r2SCAN+rVV10 predicts that Ba2La4Sb3O2 (I4/mmm) has a barium 5d density of states at the Fermi energy per eV per barium atom of 0.25, a lanthanum 5d density of states at the Fermi energy per eV per lanthanum atom of 0.66, a lanthanum 4f density of states at the Fermi energy per eV per lanthanum atom of 0.077, an antimony 5s density of states at the Fermi energy per eV per antimony atom of 0.001, an antimony 5p density of states at the Fermi energy per eV per antimony atom of 0.031 and an oxygen 2p density of states at the Fermi energy per eV per oxygen atom of 0.055. r2SCAN gives Pd2AsTe (P-6m2, No. 187) a palladium 4d density of states at the Fermi energy per eV per palladium atom of 0.36, an arsenic 4s density of states at the Fermi energy per eV per arsenic atom of 0.094, an arsenic 4p density of states at the Fermi energy per eV per arsenic atom of 0.50, a tellurium 5s density of states at the Fermi energy per eV per tellurium atom of 0.046 and a tellurium 5p density of states at the Fermi energy per eV per tellurium atom of 0.59. r2SCAN predicts that Mg6Rh5 (Immm) has a rhodium 4d density of states at the Fermi energy per eV per rhodium atom of 0.63. r2SCAN predicts that Ga12Cu6Ca (R-3m, No. 166) has a calcium 3d density of states at the Fermi energy per eV per calcium atom of 0.17, a copper 3d density of states at the Fermi energy per eV per copper atom of 0.096, a gallium 4s density of states at the Fermi energy per eV per gallium atom of 0.094 and a gallium 4p density of states at the Fermi energy per eV per gallium atom of 0.24. r2SCAN predicts that Cr3Cu2AsS8 (R-3m, No. 166) has a copper 3d density of states at the Fermi energy per eV per copper atom of 0.59, a chromium 3d density of states at the Fermi energy per eV per chromium atom of 0.28, an arsenic 4s density of states at the Fermi energy per eV per arsenic atom of 0.16, an arsenic 4p density of states at the Fermi energy per eV per arsenic atom of 0.052 and a sulfur 3p density of states at the Fermi energy per eV per sulfur atom of 0.39. r2SCAN predicts that Zn7Au3 (C2/m, No. 12) has a gold 5d density of states at the Fermi energy per eV per gold atom of 0.051 and a zinc 3d density of states at the Fermi energy per eV per zinc atom of 0.006. r2SCAN predicts that Rh4MoTi5 (P4/mmm, No. 123) has a titanium 3d density of states at the Fermi energy per eV per titanium atom of 0.85, a molybdenum 4d density of states at the Fermi energy per eV per molybdenum atom of 0.79 and a rhodium 4d density of states at the Fermi energy per eV per rhodium atom of 0.57. r2SCAN predicts that Y3FeCo8 (R-3m) has an yttrium 4d density of states at the Fermi energy per eV per yttrium atom of 0.46, an iron 3d density of states at the Fermi energy per eV per iron atom of 0.36 and a cobalt 3d density of states at the Fermi energy per eV per cobalt atom of 1.08. r2SCAN predicts that AlBaGe (P63/mmc, No. 194) has a barium 5d density of states at the Fermi energy per eV per barium atom of 0.77, an aluminum 3p density of states at the Fermi energy per eV per aluminum atom of 0.33, a germanium 4s density of states at the Fermi energy per eV per germanium atom of 0.019 and a germanium 4p density of states at the Fermi energy per eV per germanium atom of 0.17. r2SCAN gives B19 PdZr a zirconium 4d density of states at the Fermi energy per eV per zirconium atom of 1.26 and a palladium 4d density of states at the Fermi energy per eV per palladium atom of 0.27. r2SCAN predicts that Ir5Zr3 (Cmmm, No. 65) has a zirconium 4d density of states at the Fermi energy per eV per zirconium atom of 0.25 and an iridium 5d density of states at the Fermi energy per eV per iridium atom of 0.42. r2SCAN gives AlFe8Ta3 (P3m1, No. 156) a tantalum 5d density of states at the Fermi energy per eV per tantalum atom of 0.78, an iron 3d density of states at the Fermi energy per eV per iron atom of 0.47 and an aluminum 3p density of states at the Fermi energy per eV per aluminum atom of 0.23.